DFT results

GaNH6 (R3m, rhombohedral); a learned potential, harmonic, at constant volume, on a structure that the potential relaxed and DFT didn't; harmonic heat capacity at 298 K by a learned potential: 87.2 J/(mol K)